Within r²SCAN, PbV6S8 (P1) is found to have a volume of the conventional unit cell of 260.9 Å³, a number of atoms in the cell of 15 and a volume per atom of 17.39 Å³.